Calculated properties

| formula | space group | case | method | remark | result |
|---|---|---|---|---|---|
| AgSe3I | Pmna | - | r²SCAN+rVV10 | - | Ag RMS displacement per axis at 0 K 0.055 Å; Se RMS displacement per axis at 0 K 0.050 Å; I RMS displacement per axis at 0 K 0.050 Å |
| ZrNiZn2 | #59 | - | r²SCAN | - | interband part of Im ε(ω) at a photon energy of 0.5 eV 94; interband part of Im ε(ω) at a photon energy of 0.75 eV 65; interband part of Im ε(ω) at a photon energy of 1 eV 41; interband part of Im ε(ω) at a photon energy of 1.25 eV 27; interband part of Im ε(ω) at a photon energy of 1.5 eV 19; interband part of Im ε(ω) at a photon energy of 2 eV 15 |
| In2Se5 | #9 | - | r²SCAN with spin–orbit coupling | - | intrinsic Seebeck coefficient at 900 K with DOS scattering -776 μV/K |
| Ta4GaC3 | #194 | - | r²SCAN | - | magnetization M 0.0 μ_B/atom |
| RaZnAm2O5 | #140 | - | r²SCAN | - | zz component of the Ra electric-field-gradient tensor in its principal axis system -15.3 ×10²¹ V/m²; Ra quadrupolar asymmetry parameter ηQ 0.55; zz component of the Zn electric-field-gradient tensor in its principal axis system -6.16 ×10²¹ V/m²; Zn quadrupolar asymmetry parameter ηQ 0.26; absolute value of the nuclear quadrupole coupling constant of zinc 18.2 MHz; highest Zn NQR frequency 5.38 MHz |
| Ba3InN3 | #11 | - | r²SCAN | - | average volume per atom 26 Å3/atom |
| Nb4InC2S | #187 | - | r²SCAN | - | Re(ε) at 633 nm -1.5; imaginary permittivity ε″ at 633 nm 17 |
| RbKNbBr6 | #163 | - | r²SCAN+rVV10 | - | zz component of the Br electric-field-gradient tensor in its principal axis system 19.9 ×10²¹ V/m²; Br quadrupolar asymmetry parameter ηQ 0.43; absolute value of the nuclear quadrupole coupling constant of bromine 148 MHz; highest Br NQR frequency 76.3 MHz |
| ScHfCu4 | P4/mmm | - | r²SCAN | - | ρλ figure of merit along the worst transport axis 56.6 ×10⁻¹⁶ Ω m²; charge-current spin polarization Pj -22 % |
| Al3BNP3 (010) | #8 | 8.7-Å-thick slab | PET-OMAD-S+D3(BJ) (machine-learned potential) | - | surface energy per unit area 1.0 J/m^2 |
| CuInI4 | #82 | - | N12 | doubtful: it relaxed to a cell whose proportions differ from the given one's by over 8% | ΔEf -0.4 eV/atom |
| Hf2Ru5B2As | #127 | - | r²SCAN | - | volume-normalised absorption cross-section of a small spherical particle in water over 400–700 nm 7.6 μm²/μm³; volume-normalised absorption cross-section of a small spherical particle in water over 700–1350 nm 3.4 μm²/μm³ |